Calculated properties

| Formula | Symmetry | Method | Result |
|---|---|---|---|
| Ba3PdZn | P21/m, monoclinic | DFT (r2SCAN) | EFG V_zz (Pd) 6.49 ×10²¹ V/m²; Pd quadrupolar asymmetry parameter η_Q 0.84; Pd NQCC (absolute value) 104 MHz; highest Pd NQR frequency 28.1 MHz; EFG V_zz (Zn) -3.63 ×10²¹ V/m²; Zn quadrupolar asymmetry parameter η_Q 0.51 |
| TlZnRhF6 | Imma, orthorhombic | DFT (r2SCAN) | EFG V_zz (Rh) 4.36 ×10²¹ V/m²; Rh quadrupolar asymmetry parameter η_Q 0.21 |
| CaPtIrO6 | P-31c, trigonal | DFT (r2SCAN) | EFG V_zz (Ca) -0.84 ×10²¹ V/m²; Ca quadrupolar asymmetry parameter η_Q 0.00; Ca NQCC (absolute value) 0.829 MHz; highest Ca NQR frequency 0.178 MHz; EFG V_zz (O) -8.36 ×10²¹ V/m²; O quadrupolar asymmetry parameter η_Q 0.86 |
| CsHI | Immm, orthorhombic | r2SCAN+rVV10 | EFG V_zz (Cs) 6.67 ×10²¹ V/m²; Cs quadrupolar asymmetry parameter η_Q 0.27; Cs NQCC (absolute value) 0.554 MHz; highest Cs NQR frequency 0.118 MHz; EFG V_zz (H) 3.04 ×10²¹ V/m²; H quadrupolar asymmetry parameter η_Q 0.02 |
| PdCu4Ag | F-43m | DFT (r2SCAN) | EFG V_zz (Pd) 0.00 ×10²¹ V/m²; EFG V_zz (Cu) -1.15 ×10²¹ V/m²; Cu quadrupolar asymmetry parameter η_Q 0.00; Cu NQCC (absolute value) 6.13 MHz; highest Cu NQR frequency 3.07 MHz; EFG V_zz (Ag) 0.00 ×10²¹ V/m² |
| C8H3ClN4S4 | P21/c | r2SCAN+rVV10 | EFG V_zz (Cl) 35.8 ×10²¹ V/m²; Cl quadrupolar asymmetry parameter η_Q 0.20; Cl NQCC (absolute value) 70.7 MHz; highest Cl NQR frequency 35.6 MHz |
| TiPt3 | Pmmn, orthorhombic | DFT (r2SCAN) | EFG V_zz (Ti) 1.45 ×10²¹ V/m²; Ti quadrupolar asymmetry parameter η_Q 0.12; Ti NQCC (absolute value) 8.66 MHz; highest Ti NQR frequency 1.85 MHz |
| RbNaPaBr6 | P-31c, trigonal | r2SCAN+rVV10 | EFG V_zz (Rb) 0.00 ×10²¹ V/m²; EFG V_zz (Na) 0.041 ×10²¹ V/m²; Na quadrupolar asymmetry parameter η_Q 0.00; Na NQCC (absolute value) 0.102 MHz; highest Na NQR frequency 0.051 MHz; EFG V_zz (Br) 7.48 ×10²¹ V/m² |
| CsHo(SeO4)2 | P-3, trigonal | DFT (r2SCAN) | EFG V_zz (Cs) 6.09 ×10²¹ V/m²; Cs quadrupolar asymmetry parameter η_Q 0.00; Cs NQCC (absolute value) 0.505 MHz; highest Cs NQR frequency 0.108 MHz; EFG V_zz (Se) -6.31 ×10²¹ V/m²; Se quadrupolar asymmetry parameter η_Q 0.00 |
| BaZr4Te8 | R-3m, rhombohedral | r2SCAN+rVV10 | EFG V_zz (Ba) -5.03 ×10²¹ V/m²; Ba quadrupolar asymmetry parameter η_Q 0.00; Ba NQCC (absolute value) 28.7 MHz; highest Ba NQR frequency 14.4 MHz |
| SnAs2O4 | P21/c | DFT (r2SCAN) | EFG V_zz (Sn) -22.9 ×10²¹ V/m²; Sn quadrupolar asymmetry parameter η_Q 0.29 |
| Ag2ZnBr2Cl2 | Pmn21, orthorhombic | r2SCAN+rVV10 | EFG V_zz (Ag) -5.39 ×10²¹ V/m²; Ag quadrupolar asymmetry parameter η_Q 0.61; EFG V_zz (Zn) -1.70 ×10²¹ V/m²; Zn quadrupolar asymmetry parameter η_Q 0.29; Zn NQCC (absolute value) 5.01 MHz; highest Zn NQR frequency 1.48 MHz |